DFT results

4H-SiC (P63mc), Ru on C's site, site 2a at 0 0 0.19 by HSE06 hybrid DFT → E_ZPL (electron capture, initial charge +1) 2.14 eV, reorganisation energy λ for electron capture by a centre of charge +1 0.74 eV, mean phonon energy Eph for capture of an electron by the +1 charge state 54 meV, classical barrier for nonradiative electron capture in the +1 charge state 0.66 eV, PL band maximum ħω_max for radiative capture of a CBM electron in charge state +1 1.40 eV, spectral width of the emission at T = 300 K (e⁻ capture, initial q = +1) 0.53 eV
La3 O6 Y1 (Ia3̄), vacant O site by r2SCAN with HSE06 band edges (remark: further charges may be stable) → zero-phonon line (ZPL) for hole capture at q = +1 2.84 eV, reorganization energy for hole capture by the q = +1 defect 0.67 eV, mean phonon energy Eph for capture of a hole by the +1 charge state 51 meV, lower-bound Huang-Rhys factor for capture of a hole by the defect with charge +1 13.2, classical barrier for nonradiative hole capture in charge state +1 1.74 eV, PL peak position for radiative hole capture by the +1 charge state 2.16 eV
zeta-diniobium pentoxide, vacant Nb site by r2SCAN with HSE06 band edges (remark: further charges may be stable) → E_ZPL (electron capture, initial charge 0) 2.43 eV, reorganisation energy λ for electron capture by a centre of charge 0 2.32 eV
C1 F2 Sc2 (P3̄m1), B on the C site by r2SCAN+rVV10 with HSE06 band edges → zero-phonon line (ZPL) for hole capture at q = -1 1.09 eV, reorganization energy for hole capture by the q = -1 defect 0.58 eV, mean phonon energy Eph for capture of a hole by the -1 charge state 58 meV, lower-bound Huang-Rhys factor for capture of a hole by the defect with charge -1 10.0, classical barrier for nonradiative hole capture in charge state -1 0.11 eV, PL peak position for radiative hole capture by the -1 charge state 0.51 eV